With r²SCAN, we obtain for Ni6ZnIn (P4/mmm) a magnitude of e²qQ/h at the In site of 47.3 MHz and a highest-frequency In NQR line of 7.88 MHz.

Calculations on Ce2ONSe (P3m1) with r²SCAN yield a magnitude of e²qQ/h at the N site of 0.304 MHz, a highest-frequency N NQR line of 0.228 MHz, an electric field gradient Vzz at Se of 4.25 ×10²¹ V/m² and a ηQ(Se) of 0.00.

Calculations on Ni2CoScC (P4/mmm, no. 123) with r²SCAN yield a magnitude of e²qQ/h at the Co site of 17.6 MHz, a highest-frequency Co NQR line of 3.76 MHz, an electric field gradient Vzz at Ni of 2.63 ×10²¹ V/m², a ηQ(Ni) of 0.09, a magnitude of e²qQ/h at the Ni site of 10.3 MHz and a highest-frequency Ni NQR line of 5.17 MHz.

Calculations on ZnTaTi2 (P4/mmm, no. 123) with r²SCAN yield a magnitude of e²qQ/h at the Ta site of 1185 MHz, a highest-frequency Ta NQR line of 254 MHz, an electric field gradient Vzz at Zn of -4.58 ×10²¹ V/m², a ηQ(Zn) of 0.00, a magnitude of e²qQ/h at the Zn site of 13.5 MHz and a highest-frequency Zn NQR line of 4.05 MHz.

Calculations on MoCaSrRaO6 (F-43m, no. 216) with r²SCAN yield a magnitude of e²qQ/h at the O site of 0.556 MHz and a highest-frequency O NQR line of 0.162 MHz.